Computed values

Al2Sr3As4 (space group C2/c, #15) by r²SCAN+rVV10 -> elastic tensor component C46 2.2 GPa
Al3TiB8 (space group P6/mmm, #191) by DFT-r2SCAN -> shear modulus μ 138 GPa, Young's modulus (Y) 340 GPa
TaGa (space group Cmcm), (010) surface by DFT-r2SCAN -> E_vac − E_F 4.77 eV
PtSO4 (space group P4_2/m, #84), temperature: 600 K by DFT-r2SCAN -> 50% thermal conductivity accumulation frequency at 100 nm grain size 79 1/cm, 90% thermal conductivity accumulation frequency at 100 nm grain size 177 1/cm
RaSrPb2O6 (space group Pmc21) by DFT-r2SCAN -> zz component of the Ra electric-field-gradient tensor in its principal axis system -16.2 ×10²¹ V/m², asymmetry parameter η of the Ra EFG tensor 0.99, zz component of the Sr electric-field-gradient tensor in its principal axis system -4.42 ×10²¹ V/m², asymmetry parameter η of the Sr EFG tensor 0.25, Sr quadrupolar coupling constant C_Q (absolute value) 32.6 MHz, highest zero-field quadrupole resonance frequency of the Sr nuclei 5.40 MHz
B-type Dy2O3, temperature: 300 K by DFT-r2SCAN -> cubic anharmonic force as a percentage of the harmonic force at classical thermal displacements 15, Γ_4ph as a percentage of Γ_total for heat-carrying phonons 14, percent of lattice heat conduction due to interband phonon tunneling 13
Y6InP2Se3 (space group C2/m) by DFT-r2SCAN -> absorptive part of the interband relative permittivity at 3 eV 7.2, absorptive part of the interband relative permittivity at 5 eV 7.1
In2HgCs2Br6 (space group P-1, #2) by r²SCAN+rVV10 -> In quadrupolar coupling constant C_Q (absolute value) 305 MHz, highest zero-field quadrupole resonance frequency of the In nuclei 50.8 MHz
BaIn2Se4 (space group Fddd), Fe on In's site, site 32h at 0.09 0.3 0.25 by DFT-HSE06 -> charge-state transition level (0/-) referenced to the VBM 1.49 eV, charge-state transition level (0/-) under the CBM 1.19 eV
Sb2S3 (space group P-1, #2), 2D form, thickness 1 layer by PET-OMat-S+D3(BJ) (machine-learned potential) (remark: doubtful: it relaxed to a cell whose proportions differ from the given one's by over 8%) -> energy of cleavage 0.39 J/m2
KBCF6 (space group P21/c) by DFT-r2SCAN -> first-neighbor distance r(C–F) 1.35 Å, first-neighbor distance r(B–F) 1.40 Å, first-neighbor distance r(K–F) 2.69 Å
CoLi8O6 (space group P6_3cm, #185) by r²SCAN+U and HSE06 -> effective e_33 along the optimum direction 0.11 C/m2, highest longitudinal piezoelectric charge constant d 0.6 pC/N, max. piezo charge constant d (shear mode) 0.8 pC/N, hydrostatic piezoelectric strain coefficient (magnitude) 1.5 pC/N, largest longitudinal piezoelectric voltage constant 8.9 mV m/N, max. coupling kt² 0.1 %
CuSrTe2 (space group Cmcm, #63) by DFT-r2SCAN -> average DOS within approximately ±0.2 eV of the Fermi level 0.142 states/eV per atom
KAlO2 (space group Fd-3m) by DFT-r2SCAN -> convex hull distance ΔE_hull 80 meV per atom, cohesive energy of the solid 5.26 eV per atom, crystallographic density D_x 2.56 g/cm3
CuSiAsS (space group R3m, #160) by RPA@r²SCAN -> E_form -0.40 eV per atom
C4N4O4Si (space group P2_1/c, #14) by r²SCAN+D3(BJ) -> calculated smallest direct gap 6.334 eV
Mg4NiO5 (space group R-3m), temperature: 300 by Boltzmann equation in r²SCAN+U (remark: without scattering by spins) -> average lattice thermal conductivity at 300 K (r2SCAN+U) 24.0 W m-1 K-1, smallest principal value of the lattice thermal conductivity tensor at 300 K from the Boltzmann transport equation with r²SCAN+U 15.62 W m-1 K-1, κ_lat anisotropy ratio (max/min) at 300 K from BTE calculations using r2SCAN with a Hubbard U correction 1.80
KBSiS4 (space group I-4) by SevenNet-l3i5 (machine-learned potential) -> isotropic shear modulus μ (Hill approximation) 6.19 GPa, aggregate Young's modulus Y (VRH) 17.66 GPa, elastic stiffness c11 71.84 GPa, elastic stiffness c12 29.20 GPa, elastic stiffness c13 28.34 GPa, elastic stiffness c33 49.49 GPa
CoMoBaP2 (space group I-4m2, #119) by DFT-r2SCAN -> number of 5p electrons per barium atom in filled states 6.0, centre of gravity of the occupied Ba 5p states with respect to the Fermi energy -14.08 eV, number of 4d electrons per molybdenum atom in filled states 5.6, centre of gravity of the occupied Mo 4d states with respect to the Fermi energy -2.82 eV, number of 3d electrons per cobalt atom in filled states 7.9, centre of gravity of the occupied Co 3d states with respect to the Fermi energy -2.15 eV
V3NbO10 (space group P1, #1) by HSE03 -> V/N 19.0 A^3/atom
BiZnBa2P (space group P2_1/m, #11) by r²SCAN+rVV10 -> mean on-site force constant Φ_ii of Ba 59 N/m, mean on-site force constant Φ_ii of Zn 87 N/m, mean on-site force constant Φ_ii of Bi 66 N/m, mean on-site force constant Φ_ii of P 105 N/m
CdZnSe2 (space group Pmn21), In on Cd's site by DD-RSH-CAM -> charge-state transition level (+/0) referenced to the VBM 2.39 eV, charge-state transition level (+/0) under the CBM 0.02 eV
CdMgI4 (space group R-3m, #166) by r²SCAN+rVV10 -> convex hull distance ΔE_hull 2 meV per atom, cohesive energy of the solid 2.46 eV per atom, crystallographic density D_x 5.08 g/cm3, ΔH_f (incl. SOC) -0.949 eV per atom
ZrInCuSe3 (space group Cmcm, #63) by DFT-r2SCAN -> Cu phonon band center 126 1/cm, In phonon band center 42 1/cm, Zr phonon band center 136 1/cm, Se phonon band center 141 1/cm
Pt8CsSi8 (space group P-1, #2) by DFT-r2SCAN -> crystallographic density D_x 9.78 g/cm3, E_compound − E_competing phases 35 meV per atom, cohesive energy of the solid 5.55 eV per atom, DOS(E_F) 0.18 per eV per atom
Mn2STe (space group Pmc21) by AM05 -> average DOS within approximately ±0.2 eV of the Fermi level 0.546 states/eV per atom, spin polarization ratio near the Fermi energy -53.98 %, largest single-site spin moment (m_max) 4.073 μ_B
Pb3SrSe4 (space group Cmmm, #65) by DFT (LDA) -> V/N 28.0 A^3/atom
MoW3Te6Se2 (space group P-6m2, #187) by r²SCAN+rVV10 -> convex hull distance ΔE_hull 41 meV per atom, cohesive energy of the solid 4.55 eV per atom, crystallographic density D_x 8.94 g/cm3, ΔH_f (incl. SOC) -0.222 eV per atom
Al4Au7Y3 (space group C2/m, #12) by DFT-r2SCAN -> absorptive part of the interband relative permittivity at 3 eV 8.3, absorptive part of the interband relative permittivity at 5 eV 7.7
chalcopyrite CuInS2 (space group I-42d) by DFT-r2SCAN -> shear modulus μ 27 GPa, Young's modulus (Y) 73 GPa
Np3ScK2O12 (space group C2/m, #12), Np-237 Mossbauer data by DFT-r2SCAN -> average Mössbauer isomer shift (IS) referenced to NpAl2 -69 mm/s
Ba3SrAg4Se6 (space group Cm), -1% biaxial strain in the (100) plane by DFT-HSE06 -> a-axis length 16.31 Å, lattice constant b 4.352 Å, lattice parameter c 12.83 Å, crystallographic density D_x 6.017 g/cm3, mean nearest-neighbour distance 2.855 Å, distance from strontium to the closest atom in its first coordination shell 3.094 Å